First-principles data

r2SCAN+rVV10 run on CaAg(010)/Cu₂MgSiSe₄(110) stack (remark: this method failed a lab check: work of separation) finished: interfacial work of separation = 0.74 J/m2
r2SCAN+rVV10 run on GaSb(110)/BeSe(110) stack finished: interfacial work of separation = 0.168 J/m2, shortest distance across the interface = 3.64 Å, interface dipole Δ = 0.0511 eV
r2SCAN+rVV10 run on Ga₂Te₅(101)/AgGaS₂(110) stack finished: interfacial work of separation = 0.838 J/m2, shortest distance across the interface = 2.29 Å, interface dipole Δ = -0.401 eV
r2SCAN+rVV10 run on Ni₂Si(001)/Yb(100) stack finished: interfacial work of separation = 3.11 J/m2, shortest distance across the interface = 2.73 Å
r2SCAN+rVV10 run on CaSO₄(010)/LaVO₄(001) stack, coincidence cell 2 finished: interfacial work of separation = 0.788 J/m2, shortest distance across the interface = 2.36 Å, interface dipole Δ = -0.0634 eV
r2SCAN+rVV10 run on P42/nmc HfO2(100) on R-3 ZnTiO3(10-14) finished: interfacial work of separation = 2.07 J/m2, shortest distance across the interface = 1.88 Å, interface dipole Δ = -1.17 eV
r2SCAN+rVV10 run on CuAl₂(101)/MgSiN₂(100) stack (remark: this method failed a lab check: work of separation) finished: interfacial work of separation = 2.01 J/m2
r2SCAN+rVV10 run on Al(111) on SrF2(110) (fluorite structure) (remark: this method failed a lab check: a work of adhesion's change between two substrates) finished: interfacial work of separation = 0.54 J/m2, work of adhesion (capped at twice the metal surface energy) = 0.54 J/m2, contact angle = 118 deg
r2SCAN+rVV10 run on LaSe(100)/MgGeAs₂(110) stack, coincidence cell 2 (remark: this method failed a lab check: work of separation) finished: interfacial work of separation = 1.37 J/m2
r2SCAN+rVV10 run on Ag(111) on NbC(110) finished: interfacial work of separation = 2.47 J/m2, work of adhesion (capped at twice the metal surface energy) = 2.47 J/m2, contact angle = 6 deg, equilibrium interface separation d_eq = 2.30 Å
r2SCAN+rVV10 run on Cu₂SnTe₃(101)/MgCu₂(111) stack, coincidence cell 2 finished: interfacial work of separation = 1.60 J/m2, shortest distance across the interface = 2.38 Å, junction contact potential = -0.0519 eV
r2SCAN+rVV10 run on Pmmn Ag3Sn(100) on Fm-3m Mg2Sn(110) (remark: this method failed a lab check: work of separation) finished: interfacial work of separation = 1.32 J/m2
r2SCAN+rVV10 run on Sc₂C(0001)/ThGe(100) stack finished: interfacial work of separation = 2.18 J/m2, shortest distance across the interface = 2.77 Å, junction contact potential = 0.279 eV
r2SCAN+rVV10 run on In(110)/LaZn₅(101̄0) stack finished: interfacial work of separation = 1.90 J/m2, shortest distance across the interface = 2.60 Å, junction contact potential = 0.0821 eV
r2SCAN+rVV10 run on CuZn(110) on Mg-terminated MgB₂(0001) finished: interfacial work of separation = 2.48 J/m2, work of adhesion (capped at twice the metal surface energy) = 2.48 J/m2, contact angle = 58 deg, equilibrium interface separation d_eq = 2.29 Å
r2SCAN+rVV10 run on GdGaO₃(001)/CuGaSe₂(110) stack finished: interfacial work of separation = 1.27 J/m2, shortest distance across the interface = 1.90 Å, interface dipole Δ = -1.03 eV
r2SCAN+rVV10 run on SrMoO₄(001)/hexagonal GaN(112̄0) stack finished: interfacial work of separation = 1.48 J/m2, shortest distance across the interface = 1.93 Å, interface dipole Δ = -0.604 eV
r2SCAN+rVV10 run on Pm-3m RbCaF3(100) on Pnnm In4Te3(010) finished: interfacial work of separation = 0.26 J/m2, shortest distance across the interface = 2.70 Å, interface dipole Δ = -1.53 eV
r2SCAN+rVV10 run on CsF(100)/BaSnO₃(100) stack finished: interfacial work of separation = 1.69 J/m2, shortest distance across the interface = 2.12 Å, interface dipole Δ = -2.50 eV
r2SCAN+rVV10 run on MoSi₂(001)/PtAl(100) stack finished: interfacial work of separation = 2.58 J/m2, shortest distance across the interface = 2.26 Å, junction contact potential = 0.0502 eV
r2SCAN+rVV10 run on Ti₅Si₃(101̄0)/BaZnF₄(010) stack (remark: this method failed a lab check: work of separation) finished: interfacial work of separation = 1.31 J/m2
r2SCAN+rVV10 run on Sr₃BiN(110)/Si(100) stack, coincidence cell 3 finished: interfacial work of separation = 1.61 J/m2, shortest distance across the interface = 1.74 Å, interface dipole Δ = -3.14 eV
r2SCAN+rVV10 run on CdF₂(111)/AgGaS₂(110) stack finished: interfacial work of separation = 0.533 J/m2, shortest distance across the interface = 1.84 Å, interface dipole Δ = -0.312 eV
r2SCAN+rVV10 run on Ag₂BaGeS₄(100)/La₂O₂S(0001) stack finished: interfacial work of separation = 0.584 J/m2, shortest distance across the interface = 2.30 Å, interface dipole Δ = 1.18 eV
r2SCAN+rVV10 run on Sr₂Ge(100)/hexagonal MoTe₂(0001) stack finished: interfacial work of separation = 0.589 J/m2, shortest distance across the interface = 3.24 Å, interface dipole Δ = -1.87 eV
r2SCAN+rVV10 run on cubic CdSe(110)/CaPtO₃(110) stack finished: interfacial work of separation = 1.08 J/m2, shortest distance across the interface = 2.12 Å, interface dipole Δ = -0.506 eV
r2SCAN+rVV10 run on CaTiO₃(010)/Ba₂TiSi₂O₈(100) stack finished: interfacial work of separation = 0.890 J/m2, shortest distance across the interface = 1.95 Å, interface dipole Δ = 1.20 eV
r2SCAN+rVV10 run on CdSiAs₂(101)/AgInS₂(101) stack, coincidence cell 2 finished: interfacial work of separation = 0.62 J/m2, minimum film–substrate interatomic distance = 2.52 Å, interface dipole Δ = -0.76 eV
r2SCAN+rVV10 run on P-3m1 CaZn2P2(0001) on P-3m1 La2O3(0001) finished: interfacial work of separation = 1.47 J/m2, shortest distance across the interface = 2.06 Å, interface dipole Δ = 1.60 eV
r2SCAN+rVV10 run on ZnSnSb₂(100)/Zn₂SnO₄(001) [spinel (100)] stack finished: interfacial work of separation = 0.495 J/m2, shortest distance across the interface = 2.04 Å, interface dipole Δ = 0.279 eV
r2SCAN+rVV10 run on Im-3m Nb(111) on P63/mmc BaAgSb(0001), fit 2 (remark: this method failed a lab check: work of separation) finished: interfacial work of separation = 1.62 J/m2
r2SCAN+rVV10 run on F-43m GaP(110) on Pm-3m Ca3SnO(110) finished: interfacial work of separation = 1.12 J/m2, shortest distance across the interface = 2.73 Å, interface dipole Δ = 2.10 eV